CuCPS in R3m by MS2 => cell volume V (hexagonal axes) 236.9 Å³, number of atoms in the cell 12
LaNiGe2Sn in I4mm by PET-OMat-S (machine-learned potential) => volume of the conventional unit cell 209.4 Å³, number of formula units Z 2, volume per atom 20.94 Å³
TaSi3C4 in P3m1 by GFN1-xTB (tight binding) => unit-cell volume (8 atoms) 95.21 Å³, volume per atom 11.90 Å³
TaCo2P2 in P-3m1 by vdW-DF3-opt2 => cell volume (5 atoms) 65.12 Å³
Mg3Zn2CdTe6 in P31m by PBEsol+U => cell volume 379.7 Å³, number of atoms in the cell 12
InGaAl2O6 in Cm by MACE-MPA-0 (machine-learned potential) => volume of the conventional unit cell 223.4 Å³, number of formula units Z 2
Ba2AuS2Br in R-3m by r²SCAN => unit-cell volume (hexagonal axes) 681.8 Å³, number of atoms in the cell 18
Pt2CoPdGe2Si2 in Pm by PBEsol => conventional cell volume (8 atoms) 116.2 Å³
InSbV2O8 in P2 by HSE06 => volume of the unit cell 238.6 Å³, number of atoms in the cell 12
ZrSi5N8 in I-4 by PET-MAD-S 1.6 (machine-learned potential) => cell volume 294.1 Å³, number of formula units Z 2
Nb3ZrN4 in P-6m2 by PBEsol => unit cell volume (Z = 1) 85.83 Å³
Ti2GeN in P63/mmc by r²SCAN => volume of the conventional unit cell 101.9 Å³, number of atoms in the cell 8
Pb6HgSe7 in I4/mmm by r²SCAN => unit cell volume 806.9 Å³, number of atoms in the cell 28, volume per atom 28.82 Å³
InGe3 in I4/mmm by PET-MAD-S 1.6 (machine-learned potential) => cell volume (8 atoms) 165.1 Å³
PtPdSi2 in P21/m by PBEsol => unit cell volume 118.2 Å³, number of atoms in the cell 8
Ca4Bi4O8IBr2Cl in P1 by r²SCAN => unit cell volume 404.5 Å³, number of formula units Z 1
Li4AsF in R-3m by PBEsol => volume of the conventional unit cell (hexagonal axes, Z = 3) 234.9 Å³
NbAl2 in Pmmn by PBEsol => volume of the conventional unit cell 100.4 Å³, number of atoms in the cell 6, volume per atom 16.73 Å³
InGaS3 in P61 by r²SCAN => unit cell volume 716.5 Å³, number of atoms in the cell 30
ordered TlCl0.75Br0.25 in Pmmm by LDA => volume of the conventional unit cell 208.7 Å³, number of atoms in the cell 8, volume per atom 26.09 Å³
FeCo7H in F-43m by r²SCAN => unit cell volume (Z = 4) 359.6 Å³
La3YSc3AlO12 in P1 by r²SCAN => volume of the conventional unit cell 250.0 Å³, number of formula units Z 1
rocksalt ZnS in Fm-3m by LDA => cell volume V 123.4 Å³, number of atoms in the cell 8
Mg3La3Cu3As2P4 in Cm by HSE06 => cell volume V 639.6 Å³, number of atoms in the cell 30